DFT results

formula; symmetry; system; functional; remark; result
ZnZrF6; Fm-3m; holes; HSE06 + spin-orbit coupling; -; "thermoelectric power at 300 K and a carrier density of 1e+18 cm⁻³ 765 μV/K; thermoelectric power at 300 K and a carrier density of 1e+19 cm⁻³ 567 μV/K; thermoelectric power at 300 K and a carrier density of 1e+20 cm⁻³ 369 μV/K; thermoelectric power at 300 K and a carrier density of 1e+21 cm⁻³ 173 μV/K"
Ba2VN3; Cmce; holes; r2SCAN + spin-orbit coupling; -; "thermoelectric power at 300 K and a carrier density of 1e+18 cm⁻³ 562 μV/K; thermoelectric power at 300 K and a carrier density of 1e+19 cm⁻³ 366 μV/K; thermoelectric power at 300 K and a carrier density of 1e+20 cm⁻³ 182 μV/K; thermoelectric power at 300 K and a carrier density of 1e+21 cm⁻³ 84 μV/K"
TeO2; P-1; conduction electrons; r2SCAN + spin-orbit coupling; -; "thermoelectric power at 300 K and a carrier density of 1e+18 cm⁻³ -613 μV/K; thermoelectric power at 300 K and a carrier density of 1e+19 cm⁻³ -416 μV/K; thermoelectric power at 300 K and a carrier density of 1e+20 cm⁻³ -234 μV/K; thermoelectric power at 300 K and a carrier density of 1e+21 cm⁻³ -87 μV/K"
C16H24AgKN4O12; I4/m; electrons; HSE06 + spin-orbit coupling; The electrons are so heavy that they may hop rather than move in bands, which the calculation assumes; "thermoelectric power at 300 K and a carrier density of 1e+18 cm⁻³ -708 μV/K; thermoelectric power at 300 K and a carrier density of 1e+19 cm⁻³ -509 μV/K; thermoelectric power at 300 K and a carrier density of 1e+20 cm⁻³ -309 μV/K"
SiSeS; P2_1/c; conduction electrons; HSE06 + spin-orbit coupling; -; "thermoelectric power at 300 K and a carrier density of 1e+18 cm⁻³ -623 μV/K; thermoelectric power at 300 K and a carrier density of 1e+19 cm⁻³ -426 μV/K; thermoelectric power at 300 K and a carrier density of 1e+20 cm⁻³ -233 μV/K; thermoelectric power at 300 K and a carrier density of 1e+21 cm⁻³ -71 μV/K"
ordered Mg0.5Cd0.5Se; Cm; holes; r2SCAN + spin-orbit coupling; -; "thermoelectric power at 300 K and a carrier density of 1e+18 cm⁻³ 541 μV/K; thermoelectric power at 300 K and a carrier density of 1e+19 cm⁻³ 347 μV/K; thermoelectric power at 300 K and a carrier density of 1e+20 cm⁻³ 176 μV/K; thermoelectric power at 300 K and a carrier density of 1e+21 cm⁻³ 54 μV/K"
3R-WS2; R3m; holes; r2SCAN + spin-orbit coupling; The undoped crystal's own electrons and holes change the coefficient by 10 μV/K or more up to 10¹⁸ per cm³ at 900 K, and the second set's often at heavier doping and lower temperature too. Those values hang on the gap, and on giving electrons and holes the same relaxation time. r2SCAN usually makes a gap too narrow. HSE06 gives these bands a gap of 1.45 eV; "thermoelectric power at 300 K and a carrier density of 1e+18 cm⁻³ 440 μV/K; thermoelectric power at 300 K and a carrier density of 1e+19 cm⁻³ 247 μV/K; thermoelectric power at 300 K and a carrier density of 1e+20 cm⁻³ 88 μV/K; thermoelectric power at 300 K and a carrier density of 1e+21 cm⁻³ 32 μV/K"
ordered ZnTe0.2Se0.8; R3m; holes; HSE06 + spin-orbit coupling; -; "thermoelectric power at 300 K and a carrier density of 1e+18 cm⁻³ 395 μV/K; thermoelectric power at 300 K and a carrier density of 1e+19 cm⁻³ 198 μV/K; thermoelectric power at 300 K and a carrier density of 1e+20 cm⁻³ 39 μV/K"